ZrSe5 [Cmcm], sheet, 1 layer; vdW-DF2; cleavage energy: 0.22 J/m2